Formula	Symmetry	Case	Functional	Result
tetragonal HfPt2Au	P4/mmm, #123	cell parameters taken from HfPt2Ni	PBEsol	DOS within ~0.2 eV of EF 1.068 states/eV per atom; average Fermi velocity 2.075 10⁵ m/s; unscreened plasma energy averaged over polarisation directions 3.412 eV; in-plane Drude plasma frequency 2.985 eV; ħω_p,c 4.135 eV; ⟨ρλ⟩ (orientational average) 11.32 10⁻¹⁶ Ω m²
In4BNP4	R3m	on the lattice of Ga4BNP4	PBEsol	DOS within ~0.2 eV of EF 0.084 states/eV per atom
orthorhombic ordered Ta0.5Nb0.5VCr	Imm2, #44	-	LAK	DOS within ~0.2 eV of EF 0.431 states/eV per atom
cubic SrMoF6	Fm-3m, #225	-	r2SCAN+SOC	DOS within ~0.2 eV of EF 0.926 states/eV per atom; max. atomic spin moment ms 1.734 μ_B; largest absolute orbital contribution to an atom's magnetic moment 0.313 μ_B